G0W0@r2SCAN (with r2SCAN's spin-orbit coupling added) predicts that Nb2AsO6F in Imma has a computed least direct gap by G0W0 with spin-orbit coupling of 2.94 eV and a computed excess of the least direct gap over the band gap by G0W0 with spin-orbit coupling of 0.05 eV. G0W0@r2SCAN (with r2SCAN's spin-orbit coupling added) gives ScAl3Te6 in P-31c a computed least direct gap by G0W0 with spin-orbit coupling of 2.57 eV and a computed excess of the least direct gap over the band gap by G0W0 with spin-orbit coupling of 0.00 eV. G0W0@r2SCAN (with r2SCAN's spin-orbit coupling added) predicts that Cd3S2Se in P-3m1, No. 164 has a computed least direct gap by G0W0 with spin-orbit coupling of 1.54 eV and a computed excess of the least direct gap over the band gap by G0W0 with spin-orbit coupling of 0.78 eV. G0W0@r2SCAN (with r2SCAN's spin-orbit coupling added) gives quartz-type germania a computed least direct gap by G0W0 with spin-orbit coupling of 6.88 eV and a computed excess of the least direct gap over the band gap by G0W0 with spin-orbit coupling of 0.09 eV. G0W0@r2SCAN (with r2SCAN's spin-orbit coupling added) gives Ge3C6O6N2H14 in P21212, No. 18 a computed least direct gap by G0W0 with spin-orbit coupling of 6.84 eV and a computed excess of the least direct gap over the band gap by G0W0 with spin-orbit coupling of 0.01 eV. G0W0@r2SCAN gives BeAl2S4 in Fd-3m a computed least direct gap by G0W0 with spin-orbit coupling of 3.87 eV and a computed excess of the least direct gap over the band gap by G0W0 with spin-orbit coupling of 0.05 eV. G0W0@r2SCAN gives BLiO4Si in I-4, No. 82 a computed least direct gap by G0W0 with spin-orbit coupling of 10.86 eV and a computed excess of the least direct gap over the band gap by G0W0 with spin-orbit coupling of 0.54 eV. G0W0@r2SCAN (with r2SCAN's spin-orbit coupling added) predicts that Mg2Te3Zn in Cmc21, No. 36 has a computed least direct gap by G0W0 with spin-orbit coupling of 3.30 eV and a computed excess of the least direct gap over the band gap by G0W0 with spin-orbit coupling of 0.00 eV. G0W0@r2SCAN (with r2SCAN's spin-orbit coupling added) predicts that As2O6Pb in P63/mcm, No. 193 has a computed least direct gap by G0W0 with spin-orbit coupling of 5.01 eV and a computed excess of the least direct gap over the band gap by G0W0 with spin-orbit coupling of 0.37 eV. G0W0@r2SCAN (with r2SCAN's spin-orbit coupling added) predicts that AgAu2InO6Sc2 in C2/m, No. 12 has a computed least direct gap by G0W0 with spin-orbit coupling of 3.68 eV and a computed excess of the least direct gap over the band gap by G0W0 with spin-orbit coupling of 0.83 eV.